DFT (r2SCAN) predicts that the (100) orthorhombic MnRu₆Si₅ surface in Cmmm (top layer MnRu₆Si₅, then MnRu₆Si₅) has a surface energy of 1.92 J/m².
HSE06+SOC gives cubic Cu₃N in Pm3̄m a undoped Seebeck coefficient (600 K) of -440 μV/K and a undoped Seebeck coefficient (900 K) of -334 μV/K.
hybrid DFT (HSE06) gives orthorhombic EuAl₃CmO₇ in Cmm2 a calculated least direct gap of 1.77 eV.
hybrid DFT (HSE06) predicts that cubic MgY₃N in Pm3̄m (keeping the MgSc₃N lattice) has a density of states within about 0.2 eV of the Fermi level of 0.543 states/eV per atom.
r2SCAN+U predicts that orthorhombic BiMnGaO₅ in Pbam has a volume of 11.5 Å³ per atom.
DFT (r2SCAN) predicts that cubic Hf₃PTe₃ in I4₁32 has a field gradient Vzz (Te) of 15.5 ×10²¹ V/m² and a field gradient's asymmetry (Te) of 0.10.
B3LYP predicts that monoclinic Na₃Cu₂AuC₆ in C2/m has a shear modulus (Hill average) of 20.59 GPa, a Young's modulus (Hill average) of 52.81 GPa, a highest zone-centre vibration of the computed cell of 2044 cm⁻¹, a Poisson's ratio (Hill average) of 0.282, a longitudinal speed of sound in a polycrystal of 4.433 km/s and a transverse speed of sound in a polycrystal of 2.441 km/s.
DFT (r2SCAN) gives Nb5Mo4Pt in P4/mmm an interband ε2 (3 eV) of 20 and an interband ε2 (5 eV) of 18.
DFT (r2SCAN) gives rhombohedral YZr₃Co₈ in R3m an elastic constant (C11) of 252 GPa, an elastic constant (C12) of 107 GPa, an elastic constant (C13) of 94.7 GPa, an elastic constant (C33) of 257 GPa, an elastic constant (C44) of 61.8 GPa and an elastic constant (C14) of -15.7 GPa.
hybrid DFT (HSE06) predicts that the (100) surface of Hf2RuSi2 in P4/mbm (15.6 Å film) (remark: doubtful: it includes the strain energy of another functional's geometry) has a surface energy of 2.55 J/m².
DFT (r2SCAN) predicts that hexagonal ZrMoN₂ in P6₃/mmc has a shear modulus of 124 GPa and a Young's modulus of 326 GPa.
r2SCAN+U gives rhombohedral FrRa₂Ni₂F₉ in R3m a volume of 15.9 Å³ per atom.
PET-MAD-S 1.6 (machine-learned potential) predicts that the point defect As_Ge in tetragonal ordered Ge₀.₂Si₀.₈ in I4₁/a (1/8 substitution) has a substitution energy of 0.10 eV.
r2SCAN+rVV10 predicts that K2MgBr6 in C2/m has a unscreened plasma energy of free electrons of 3.51 eV, a least unscreened plasma energy over polarisations of 0.04 eV, a lowest plasmon of 3.69 eV, an interband onset of 7.28 eV, a width of clear window above plasmon of 3.59 eV and a plasmonic quality −ε1/ε2 at 633 nm of 0.90.
DFT (r2SCAN) gives tetragonal Ba₂In₃Ga₄Al in P4̄m2 a states at the Fermi level of 0.25 per eV per atom.
LDA+SOC gives tetragonal NpP₂ in P4/nmm a calculated band gap of 0.00 eV.
DFT (r2SCAN) gives trigonal Rb₃Lu(BO₃)₂ in P3̄m1 an energy above hull of 0.0 meV/atom, a cohesive energy of 5.64 eV/atom and a density of 4.85 g/cm³.
hybrid DFT (HSE06) predicts that the point defect V_Br⁰ in orthorhombic EuBrI in Pnma (supercell of 24 atoms) has a calculated gap between filled and empty levels of 0.704 eV, a net spin moment of the cell of 57 μB and a largest spin moment on one atom of 6.780 μB.
DFT (PBEsol) predicts that tetragonal Ta₃Mo₅ in P4/mmm has a density of states within about 0.4 eV of the Fermi level of 0.573 states/eV per atom.
r2SCAN+rVV10 gives FeAl₃Si₂(001)/AuSn(101̄0) a work of separation of 2.22 J/m², a shortest distance across of 2.49 Å and a contact potential of 0.20 eV.
r2SCAN+rVV10 gives trigonal C₆H₁₅SSb in P31c a mean Bader basin volume (C) of 10.8 Å³, a mean Bader basin volume (Sb) of 18.7 Å³, a mean Bader basin volume (H) of 6.7 Å³ and a mean Bader basin volume (S) of 37.7 Å³.
r2SCAN+rVV10 predicts that tetragonal Mg₂InBi in P4/mmm has an electrons per atom (filled shells, Bi 6p) of 4.0 and a band centre from the Fermi level (filled shells, Bi 6p) of -3.23 eV.
r2SCAN+U gives tetragonal CaMg₃₀CoO₃₂ in P4/mmm a bulk over shear modulus of 1.28, a longitudinal sound speed of 9.56 km/s, a transverse sound speed of 5.91 km/s, a mean sound speed of 6.52 km/s, a Debye temperature of 918 K and a minimum lattice thermal conductivity of 2.7 W/(m K).
DFT (r2SCAN) gives rhombohedral Ta₃Sb(PO₄)₆ in R3 a mean longitudinal polar phonon of 75 meV.
r2SCAN+rVV10 predicts that palladium(100)/indium oxide (100) has a shortest distance across of 1.99 Å.
r2SCAN+U predicts that Mn(PO4)(OH) in P-1 has a field gradient Vzz (H) of 3.38 ×10²¹ V/m², a field gradient's asymmetry (H) of 0.15, a quadrupole coupling size (H) of 0.233 MHz, a highest NQR line (H) of 0.183 MHz, a field gradient Vzz (P) of 1.55 ×10²¹ V/m² and a field gradient's asymmetry (P) of 0.25.
HSE06+SOC predicts that holes in hexagonal Ge₃Sb₂O₉ in P6₃/m has a highest power factor over relaxation time (300 K) of 5.2 ×10¹⁰ W/(m K² s), a highest power factor over relaxation time (600 K) of 15 ×10¹⁰ W/(m K² s) and a highest power factor over relaxation time (900 K) of 21 ×10¹⁰ W/(m K² s).
DFT (r2SCAN) gives NdIr2 in Fd-3m a mean Bader charge (Nd) of 1.56 e and a mean Bader charge (Ir) of -0.78 e.
DFT (r2SCAN) gives orthorhombic IrPdSi₂ in Pmc2₁ a mean Bader charge (Ir) of -1.38 e, a mean Bader charge (Pd) of -0.63 e and a mean Bader charge (Si) of 1.01 e.
r2SCAN with HSE06 band edges gives the point defect V_La in trigonal La₂O₂Se in P3̄m1 a zero phonon line (electron capture at charge +1) of 2.20 eV, a relaxation energy (electron capture at charge +1) of 1.10 eV, a mean phonon energy (electron capture at charge +1) of 22 meV, a lower bound on the Huang Rhys factor (electron capture at charge +1) of 49.4, a classical barrier to nonradiative capture (electron capture at charge +1) of 0.27 eV and an emission peak if radiative (electron capture at charge +1) of 1.10 eV.
hybrid DFT (HSE06) predicts that the (100) tetragonal ordered ZnTe₀.₅Se₀.₅ surface in P4̄m2 (top layer ZnTe, then ZnSe, from the bulk band edges) has a surface electron affinity of 3.87 eV.
DFT (r2SCAN) predicts that ScHfCo2 in P4/mmm has a field gradient Vzz (Sc) of 0.62 ×10²¹ V/m², a field gradient's asymmetry (Sc) of 0.00, a quadrupole coupling size (Sc) of 3.30 MHz, a highest NQR line (Sc) of 0.707 MHz, a field gradient Vzz (Hf) of -3.47 ×10²¹ V/m² and a field gradient's asymmetry (Hf) of 0.00.